Computed values

r²SCAN+D4 gives beta-mercury peroxide a net magnetic moment per formula unit of 0.00 μB.

r²SCANh predicts that hexagonal HoGaO3 (P6_3cm) (remark: 4f moments left out) has a net magnetic moment per formula unit of 0.00 μB.

DFT-PBEsol gives Ti4V3 (R-3m) a net magnetic moment per formula unit of 0.00 μB.

DFT-HSE06 gives VSe (vanadium monoselenide) (P6_3/mmc) (remark: not the ground state) a net magnetic moment per formula unit of 2.96 μB.

DFT-r2SCAN predicts that HfTaN3 (Pnma) has a net magnetic moment per formula unit of 0.00 μB.

DFT-r2SCAN gives Co2CuAl (P4/mmm) (remark: another spin order may be lower) a net magnetic moment per formula unit of 2.40 μB.

LDA (VWN) gives Co2FeAl (Fm-3m) a net magnetic moment per formula unit of 4.89 μB.

DFT-PBEsol gives CrTi4NbN6 (P-3m1) (remark: another spin order may be lower) a net magnetic moment per formula unit of 2.05 μB.

DFT-r2SCAN gives LiEuHfF7 (Cmcm) (remark: the magnetic order is undecided) a net magnetic moment per formula unit of 7.0 μB.

DFT-r2SCAN gives K5Ag3F12 (P-1) a net magnetic moment per formula unit of 0.00 μB.

DFT-r2SCAN gives ZrTiAs (I4/mmm) a net magnetic moment per formula unit of 0.00 μB.

DFT-HSE06 predicts that TiSi2O6 (C2/c) has a net magnetic moment per formula unit of 0.00 μB.